First-principles data

Compound & Symmetry & Case & Theory & Remark & Result \\
\hline
Y3CuSi3 & C2/m & - & r2SCAN & - & cell volume per atom 20.1 Å³/atom \\
Pn-3m Cu2O(110) on F-43m GaSb(110) & - & - & r2SCAN+rVV10 & - & work per unit area to separate the interface into two free surfaces 1.13 J m-2; closest atomic contact across the interface 1.98 angstrom; interface dipole barrier -0.396 eV \\
AgSnO(AsO4) & C2/c & point defect N_O, site 8f at 0.1 0.21 0.62, in equilibrium with the phases into which the crystal would decompose & r2SCAN with HSE06 band edges & - & defect formation energy ΔH_D,q (q = +1, E_F = E_V) 3.15 eV; defect formation energy ΔH_D,q (q = 0, E_F = E_V) 3.75 eV; defect formation energy ΔH_D,q (q = -1, E_F = E_V) 5.28 eV \\
C12H12N2O3S & P-1 & - & r2SCAN+rVV10 & - & Pugh's ratio B/G 2.05; longitudinal wave velocity 3.82 km s⁻¹; v_t 2.08 km s⁻¹; mean acoustic wave velocity 2.32 km s⁻¹; Debye characteristic temperature 325 K; κ_L,min 0.99 W m⁻¹ K⁻¹ \\
SrLaFeSnO6 & Pc & - & r2SCAN+U & without LO-TO splitting & highest-frequency Γ mode without LO–TO splitting 702 cm-1 \\
Zr2TiSb & P4/mmm & - & SevenNet-l3i5 (machine-learned potential) & - & elastic stiffness constant C44 35.77 GPa; Hill-averaged Poisson ratio 0.413 \\
Ti6CBr12 & P-1 & - & r2SCAN+U+rVV10 & - & energy above the convex hull 116 meV per atom; mass per unit volume 4.51 g/cm³ \\
barium dititanate & Pnma & free carriers (electrons) & HSE06 with spin–orbit coupling & - & maximum power factor divided by relaxation time at 600 K 16 ×10¹⁰ W/(m K² s); maximum power factor divided by relaxation time at 900 K 23 ×10¹⁰ W/(m K² s) \\
Mg2PH & R-3m & - & r2SCAN & - & E_f -0.31 eV per atom \\
sodium cuprate(III) & C2/m & temperature: 300, mass of: Na, mass: 39.1 & Boltzmann equation in r2SCAN+U, with Na's mass set to 39.1 & - & orientation-averaged phonon thermal conductivity at 300 K from the Boltzmann transport equation using r²SCAN+U and a modified mass for one element 15.37 W m⁻¹ K⁻¹; lattice thermal conductivity along the most conductive direction at 300 K from the Boltzmann transport equation (r2SCAN+U, atomic mass of one element changed) 32.12 W m⁻¹ K⁻¹; r2SCAN+U BTE phonon thermal conductivity κ_ph in the direction of poorest heat conduction at 300 K, with one element's atomic mass changed 4.70 W m⁻¹ K⁻¹; κ_L,max/κ_L,min at 300 K with the mass of one element modified (r²SCAN+U, BTE) 6.84; average isotopically pure lattice thermal conductivity at 300 K (BTE, r2SCAN+U, atomic mass of one element modified) 15.49 W m⁻¹ K⁻¹; mean fractional linewidth ⟨Γ/ω⟩ at T = 300 K from the phonon BTE (r2SCAN+U, one element assigned a different mass) 1.90 % \\
FeCoP glass (atomic ratio Fe:Co:P = 85:5:10) & - & - & r2SCAN & a learned potential made the glass; some cells are partly ordered & dens. 7.42 g/cm³ \\
SnH3Cl & Cmc21 & - & rVV10 & - & electron effective mass m* 0.44 mₑ \\
K2SnHCl5 & Cmc21 & - & r2SCAN+rVV10 & - & 3p orbital population per K atom (occupied states) 6.0; DOS-weighted average of E − E_VBM over occupied K 3p states -12.66 eV; 5s orbital population per Sn atom (occupied states) 2.0; DOS-weighted average of E − E_VBM over occupied Sn 5s states -4.54 eV; 5p orbital population per Sn atom (occupied states) 1.3; 1s orbital population per H atom (occupied states) 0.4 \\
Ti4LiAg & P4/mmm & - & AM05 & - & E_f 0.04 eV per atom \\
SrTe & P63/mmc & - & r2SCAN+rVV10 & - & cell volume per atom 45.7 Å³/atom \\
Bi2MnSbO8 & Cmmm & - & r2SCAN+U & - & logarithmic volume derivative of the magnetic moment 0.54 \\